| Formula | Symmetry | Functional | Remark | Result |
|---|---|---|---|---|
| Mn2FeReO6 | P21/c | r2SCAN+U | - | volume of the unit cell (Z = 2) 215.6 Å³ |
| tetragonal lead cadmium selenide (Pb4CdSe5) | I4/m | LDA | - | volume of the conventional unit cell 522.1 Å³; number of formula units Z 2 |
| CsSrPSe4 | Pnma | r2SCAN+rVV10 | - | unit cell volume 880.6 Å³; number of atoms in the cell 28; volume per atom 31.45 Å³ |
| tetragonal gallium aluminum nitride (Ga2AlN3) | I-4m2 | r²SCAN | - | unit cell volume 133.0 Å³; number of formula units Z 2 |
| trigonal ordered HfMo0.5W0.5Fe4 | P3m1 | PET-OMat-S (machine-learned potential) | - | cell volume 155.9 Å³; number of atoms in the cell 12 |
| FeIr5Al6 | Cmmm | r²SCAN | - | cell volume V 313.9 Å³; number of formula units Z 2 |
| trigonal platinum tin vanadium selenide (Pt2SnVSe6) | P3m1 | r2SCAN+rVV10 | - | cell volume 435.8 Å³; number of formula units Z 2 |
| BSbGaAl2As5 | R3m | r²SCAN | - | unit cell volume (hexagonal axes, 30 atoms) 684.3 Å³; volume per atom 22.81 Å³ |
| orthorhombic Ti-Rh-Au compound Ti2Rh5Au | Pbam | r²SCAN | - | conventional cell volume 229.6 Å³; number of atoms in the cell 16 |
| Rh2As | Fm-3m | r²SCAN | - | cell volume 184.3 Å³; number of atoms in the cell 12 |
| trigonal titanium niobium phosphide (TiNbP2) | P-3m1 | r²SCAN | - | unit cell volume (Z = 1) 63.88 Å³ |
| In2Se5 | C2/m | SevenNet-l3i5+D3(BJ) (machine-learned potential) | - | unit cell volume (14 atoms) 381.4 Å³ |
| Zr2AlSi | Amm2 | PBE | - | unit cell volume (Z = 2) 150.9 Å³; volume per atom 18.86 Å³ |
| orthorhombic Y-Pd compound Y3Pd | Pnma | r²SCAN | - | unit-cell volume (16 atoms) 452.2 Å³ |
| trigonal Cd3STe2 | P3m1 | PBEsol | - | conventional cell volume 184.9 Å³; number of atoms in the cell 6; volume per atom 30.82 Å³ |
| tetragonal mercury zinc arsenide (HgZnAs4) | P4_1 | r2SCAN+rVV10 | - | unit cell volume 595.7 Å³; number of formula units Z 4 |
| GaHBr | C2/m | PBEsol | - | cell volume (12 atoms) 309.4 Å³; volume per atom 25.79 Å³ |
| rhombohedral NaIBr2 | R-3m | r2SCANh | - | unit cell volume (hexagonal axes, 12 atoms) 445.1 Å³; volume per atom 37.09 Å³ |
| rhombohedral molybdenum tungsten boride (Mo2WB6) | R-3m | r²SCAN | - | unit-cell volume (hexagonal axes) 237.0 Å³; number of formula units Z 3 |
| Sc2S3 | C2/m | r²SCAN | - | conventional cell volume (80 atoms) 1726 Å³ |
| YTiIr2Al | I-4m2 | r²SCAN | - | unit cell volume 184.2 Å³; number of formula units Z 2; volume per atom 18.42 Å³ |
| Cs2MnF5 | P4/mmm | PBEsol | not the ground state | volume of the unit cell 168.7 Å³; number of atoms in the cell 8 |
| cubic Y-Ru-Bi compound YRuBi | F-43m | PBEsol | - | conventional cell volume (12 atoms) 284.2 Å³ |
| monoclinic barium palladium iodide (Ba4PdI4) | C2/m | r2SCAN+rVV10 | - | unit cell volume (18 atoms) 806.6 Å³; volume per atom 44.81 Å³ |